DFT results

tetragonal LaPt3Ga4 (P4/mmm) was studied in DFT-r2SCAN, where its bulk modulus equals 128 GPa.
F at the O position (F_O) in monoclinic Bi6ZnO7(PO4)2 (C2) (Wyckoff 4c, x = 0.07, y = 0.91, z = 0.71, in the chemical potential limit that most favors the defect) was studied in r2SCAN with HSE06 band edges, where its formation energy with Fermi level in mid gap equals -0.44 eV.
Within r2SCAN+rVV10, orthorhombic Cs2H2Cl3F (Fmm2) is found to have an electrons per atom (filled shells, F 2p) of 5.6 and a band centre from the valence band top (filled shells, F 2p) of -4.10 eV.
Within DFT-PBEsol, rhombohedral InAl3N3As (R3m) is found to have a lowest optical phonon at the zone centre (negative if imaginary) of 68.91 cm⁻¹.
Within DFT-PBEsol, trigonal MgScCu2Ga2 (P-3m1) is found to have a density of states within about 0.2 eV of the Fermi level of 0.433 states/eV per atom, a shear modulus (Hill average) of 51.55 GPa, a Young's modulus (Hill average) of 128.6 GPa, an elastic constant C11 of 197.7 GPa, an elastic constant C12 of 64.53 GPa and an elastic constant C13 of 34.75 GPa.
Within r2SCAN+rVV10, hexagonal K6MnS4 (P6_3mc) (at T = 300 K) is found to have a median free path (heat carriers) of 27 nm, a median speed (heat carriers) of 2.2 km/s and a median lifetime (heat carriers) of 11 ps.
tetragonal Sc5Pt4Sn (P4/mmm) was studied in vdW-DF-cx, where its density of states within about 0.2 eV of the Fermi level equals 0.643 states/eV per atom.
A H interstitial (H_i) in monoclinic dibarium trisilicate (Ba2Si3O8) (P2_1) was studied in DFT-HSE06, where its transition level above valence band (+1/-1) equals 4.29 eV and its transition level below conduction band (+1/-1) equals 2.00 eV.
monoclinic CsRbTcO4 (P2_1/m) was studied in r2SCAN shifted to the HSE06 gap, where its refractive index at 589 nm (at 43° from c) equals 1.72, its refractive index at 589 nm (at 51° from c) equals 1.80 and its refractive index at 589 nm (at 39° from a) equals 1.87.
Within r2SCAN+U, orthorhombic manganese orthoborate (Mn3(BO3)2) (Pnnm) is found to have a vibrational free energy (50 K) of 88 meV/atom, a vibrational free energy (100 K) of 86 meV/atom, a vibrational free energy (200 K) of 79 meV/atom, a vibrational free energy (298 K) of 64 meV/atom, a vibrational free energy (600 K) of -13 meV/atom and a vibrational free energy (1000 K) of -167 meV/atom.
Within r2SCAN+U+rVV10 shifted to the HSE06 gap, monoclinic RbCoBr2F (P2_1/m) is found to have a refractive index at long wavelengths of 1.78, an electronic permittivity of 3.16, a refractive index at 589 nm of 1.81, a birefringence at long wavelengths of 0.075, a birefringence at 589 nm of 0.087 and a Abbe number of 33.
Within r2SCAN+rVV10, orthorhombic TlHgSbTe3 (Cmc2_1) is found to have an energy above hull of 19 meV/atom, a cohesive energy of 2.43 eV/atom, a density of 7.85 g/cm³ and a formation energy with spin-orbit coupling of -0.177 eV/atom.
As at the Se position (As_Se) in hexagonal gallium selenide (GaSe) (P-6m2) (2i site at (2/3, 1/3, 0.15)) was studied in r2SCAN+rVV10 with HSE06 band edges, where its transition level above valence band (0/-1) equals 0.06 eV and its transition level below conduction band (0/-1) equals 1.78 eV.
Within r2SCAN+U+rVV10, falottaite (MnC2O4·3H2O) is found to have an electrons per atom (filled shells, Mn 3d) of 5.2, a band centre from the valence band top (filled shells, Mn 3d) of -1.81 eV, an electrons per atom (filled shells, H 1s) of 0.4, a band centre from the valence band top (filled shells, H 1s) of -8.06 eV, an electrons per atom (filled shells, C 2p) of 1.9 and a band centre from the valence band top (filled shells, C 2p) of -7.35 eV.
LiGaTiO4 (Imma) was studied in r2SCANh, where its electronic permittivity equals 4.29, its lowest optical vibration at Γ equals 96 cm⁻¹ and its highest vibration at Γ, with the longitudinal shift equals 872 cm⁻¹.
Within DFT-r2SCAN, Sr2CaSi2 (Immm) is found to have an interband ε2 (3 eV) of 12 and an interband ε2 (5 eV) of 5.6.
monoclinic Pd5Ga (C2/m) was studied in DFT-r2SCAN, where its states at the Fermi level per eV per atom of its element (Pd 4d) equals 0.64, its states at the Fermi level per eV per atom of its element (Ga 4s) equals 0.095 and its states at the Fermi level per eV per atom of its element (Ga 4p) equals 0.18.
Mn2FeIn (F-43m) was studied in DFT-r2SCAN (remark: not the ground state), where its magnetic moment equals 2.6 μB/atom.
Within DFT-r2SCAN, Pd6Cu3In (P21/m) is found to have a plasma frequency of 4.15 eV, a rms Fermi velocity of 5.95 ×10⁵ m/s, a resistivity times mean free path of 18.2 ×10⁻¹⁶ Ω m², a lowest plasma frequency of 3.47 eV, a highest plasma frequency of 4.53 eV and a resistivity times mean free path along best axis of 15.7 ×10⁻¹⁶ Ω m².
Within DFT-r2SCAN, monoclinic Fe9Rh3B4 (Pm) is found to have a states at the Fermi level of 0.50 per eV per atom.
Within r2SCAN with HSE06 band edges, a Nb interstitial (Nb_i) in orthorhombic Nb2Pd3Se8 (Pbam) is found to have a transition level above valence band (+1/0) of 0.96 eV and a transition level below conduction band (+1/0) of 0.04 eV.
SrBi2Ga2O7 (R32) was studied in DFT-r2SCAN (remark: doubtful), where its hole mass (harmonic mean over directions) equals 3.124 m_e.
Within DFT-HSE06, tetragonal K3NpO2F5 (I4_1/amd) is found to have a sizes of the largest moments within atomic spheres (Np) of 0.81 μB.
Within DFT-r2SCAN, cubic Pd2CuGa (Fm-3m) is found to have a plasma frequency of 7.17 eV, a rms Fermi velocity of 8.24 ×10⁵ m/s and a resistivity times mean free path of 8.17 ×10⁻¹⁶ Ω m².